PuBr2Cl2 in Cmmm
functional: r2SCAN+rVV10
electron DOS effective mass: 4.7 m₀
CB effective density of states at room temperature: 2.5e+20 per cm³
energy offset of the next same-spin conduction band: 0.00 eV
energy separation to the opposite-spin conduction band minimum: 1.29 eV
effective hole mass: 3.7 m₀
m*_DOS,h: 2.7 m₀

K2MnV2O7 in P-421m
functional: r2SCAN+U
electron DOS effective mass: 13 m₀
CB effective density of states at room temperature: 1.2e+21 per cm³
energy offset of the next same-spin conduction band: 0.00 eV
effective hole mass: 14 m₀
m*_DOS,h: 10 m₀
VB effective density of states at room temperature: 8.5e+20 per cm³

Ba1 O4 Pu1 Rb1 in I4mm
functional: DFT-r2SCAN
electron DOS effective mass: 13 m₀
CB effective density of states at room temperature: 1.2e+21 per cm³
energy offset of the next same-spin conduction band: 0.17 eV
effective hole mass: 4.4 m₀
m*_DOS,h: 5.5 m₀
VB effective density of states at room temperature: 3.2e+20 per cm³

ordered LiInTe1.5Se0.5 in C2
functional: r2SCAN+rVV10
electron DOS effective mass: 0.25 m₀
CB effective density of states at room temperature: 3.1e+18 per cm³
energy of the next conduction band above the lowest one: 0.79 eV
effective hole mass: 0.56 m₀
m*_DOS,h: 0.96 m₀
VB effective density of states at room temperature: 2.4e+19 per cm³

GaNbO4 in P2/c
functional: DFT-r2SCAN
electron DOS effective mass: 2.1 m₀
CB effective density of states at room temperature: 7.5e+19 per cm³
energy of the next conduction band above the lowest one: 0.00 eV
effective hole mass: 2.6 m₀
m*_DOS,h: 5.8 m₀
VB effective density of states at room temperature: 3.5e+20 per cm³

Nd3SbO7 in Cmcm
functional: DFT-r2SCAN
electron DOS effective mass: 0.57 m₀
CB effective density of states at room temperature: 1.1e+19 per cm³
energy of the next conduction band above the lowest one: 1.42 eV
effective hole mass: 1.7 m₀
m*_DOS,h: 2.2 m₀
VB effective density of states at room temperature: 8.3e+19 per cm³

Y2WO6 in P212121
functional: DFT-r2SCAN
electron DOS effective mass: 4.5 m₀
CB effective density of states at room temperature: 2.4e+20 per cm³
energy of the next conduction band above the lowest one: 0.00 eV
effective hole mass: 6.3 m₀
m*_DOS,h: 7.2 m₀
VB effective density of states at room temperature: 4.8e+20 per cm³

C14H18ClN3O4 in P-1
functional: r2SCAN+rVV10
electron DOS effective mass: 9.6 m₀
CB effective density of states at room temperature: 7.5e+20 per cm³
energy of the next conduction band above the lowest one: 0.13 eV
effective hole mass: 27 m₀
m*_DOS,h: 11 m₀
VB effective density of states at room temperature: 9.2e+20 per cm³

CsIBr2 in R-3m
functional: r2SCAN+rVV10
electron DOS effective mass: 1.5 m₀
CB effective density of states at room temperature: 4.8e+19 per cm³
energy of the next conduction band above the lowest one: 2.39 eV
effective hole mass: 2.8 m₀
m*_DOS,h: 5.3 m₀
VB effective density of states at room temperature: 3.1e+20 per cm³

K2BaBr6 in P-1
functional: r2SCAN+rVV10
electron DOS effective mass: 8.5 m₀
CB effective density of states at room temperature: 6.2e+20 per cm³
energy of the next conduction band above the lowest one: 2.22 eV
effective hole mass: 4.2 m₀
m*_DOS,h: 8.0 m₀
VB effective density of states at room temperature: 5.7e+20 per cm³

Cd2 Hg1 Te3 in Cmc2_1
functional: r2SCAN+rVV10
electron DOS effective mass: 0.062 m₀
CB effective density of states at room temperature: 3.9e+17 per cm³
energy of the next conduction band above the lowest one: 0.81 eV
effective hole mass: 0.78 m₀
m*_DOS,h: 1.2 m₀
VB effective density of states at room temperature: 3.3e+19 per cm³

Ac1 Bi2 O6 Rb3 in P-3m1
functional: DFT-r2SCAN
electron DOS effective mass: 1.5 m₀
CB effective density of states at room temperature: 4.5e+19 per cm³
energy of the next conduction band above the lowest one: 0.68 eV
effective hole mass: 2.2 m₀
m*_DOS,h: 5.2 m₀
VB effective density of states at room temperature: 2.9e+20 per cm³